Computed values

Calculations on ordered Sr0.5Ca1.5Ge in Pmc21 with r²SCAN yield an electron Frohlich coupling of 0.568, an electron polaron binding of 12 meV, an electron polaron mass of 0.30 m_e, a hole Frohlich coupling of 0.897, a hole polaron binding of 19 meV and a hole polaron mass of 0.63 m_e.
With r2SCAN+rVV10 and r2SCAN, we obtain for AgScTe2 in R3m an electron Frohlich coupling of 0.655, an electron polaron binding of 17 meV, an electron polaron mass of 0.65 m_e, a hole Frohlich coupling of 0.445, a hole polaron binding of 12 meV and a hole polaron mass of 0.35 m_e.
Calculations on RbSb(SO4)F2 in Pna21 with r²SCAN yield an electron Frohlich coupling of 15.0, a hole Frohlich coupling of 9.23 and a mean longitudinal polar phonon of 40 meV.
With r2SCAN+rVV10 and r2SCAN, we obtain for Ag2Al2Te3Se in C2 an electron Frohlich coupling of 0.251, an electron polaron binding of 7.6 meV, an electron polaron mass of 0.16 m_e, a hole Frohlich coupling of 0.432 and a hole polaron binding of 13 meV.
With r²SCAN, we obtain for BaCdAsF in P4/nmm an electron Frohlich coupling of 1.16, an electron polaron binding of 32 meV, an electron polaron mass of 0.33 m_e and a mean longitudinal polar phonon of 27 meV.
Calculations on Al2Si2O7 in C2/c with r²SCAN yield an electron Frohlich coupling of 1.70, an electron polaron binding of 170 meV, an electron polaron mass of 0.61 m_e, a hole Frohlich coupling of 5.79 and a mean longitudinal polar phonon of 98 meV.
With r2SCAN+rVV10 and r2SCAN, we obtain for C12H12N10O10S2Zn in P-1 an electron Frohlich coupling of 5.80 and a mean longitudinal polar phonon of 41 meV.
Calculations on BaZnOTe in P63mc with r2SCAN+rVV10 and r2SCAN yield an electron Frohlich coupling of 0.914, an electron polaron binding of 30 meV, an electron polaron mass of 0.25 m_e, a hole Frohlich coupling of 1.62, a hole polaron binding of 53 meV and a hole polaron mass of 1.2 m_e.
With r²SCAN, we obtain for KPr(SO4)2 in P-1 an electron Frohlich coupling of 10.8, a hole Frohlich coupling of 16.5 and a mean longitudinal polar phonon of 47 meV.
Calculations on BiIrS in P213 with r²SCAN yield an electron Frohlich coupling of 0.239, an electron polaron binding of 4.9 meV, a hole Frohlich coupling of 0.220, a hole polaron binding of 4.5 meV, a hole polaron mass of 0.44 m_e and a mean longitudinal polar phonon of 20 meV.
Calculations on ZnGaAlSe4 in I-4 with r²SCAN yield an electron Frohlich coupling of 0.482, an electron polaron binding of 16 meV, an electron polaron mass of 0.21 m_e, a hole Frohlich coupling of 0.943 and a hole polaron binding of 31 meV.
Calculations on Ca3Ta2O8 in Cmce with r²SCAN yield an electron Frohlich coupling of 2.01, an electron polaron binding of 135 meV, an electron polaron mass of 0.78 m_e, a hole Frohlich coupling of 5.84 and a mean longitudinal polar phonon of 65 meV.
Calculations on Ba2NbN3 in C2/c with r²SCAN yield an electron Frohlich coupling of 2.08, an electron polaron binding of 89 meV, an electron polaron mass of 1.3 m_e, a hole Frohlich coupling of 3.01, a hole polaron binding of 130 meV and a hole polaron mass of 3.3 m_e.
Calculations on PrBi2O4I in P4/mmm with r²SCAN yield an electron Frohlich coupling of 1.32, an electron polaron binding of 52 meV, an electron polaron mass of 0.31 m_e and a mean longitudinal polar phonon of 40 meV.
Calculations on Ti2O(PO4)2·2H2O in P-1 with r²SCAN yield an electron Frohlich coupling of 8.11, a hole Frohlich coupling of 5.10, a hole polaron binding of 483 meV and a mean longitudinal polar phonon of 88 meV.
Calculations on Mg2ZnSe2S in Cmc21 with r²SCAN yield an electron Frohlich coupling of 0.695, an electron polaron binding of 29 meV, an electron polaron mass of 0.24 m_e, a hole Frohlich coupling of 1.51, a hole polaron binding of 63 meV and a hole polaron mass of 1.3 m_e.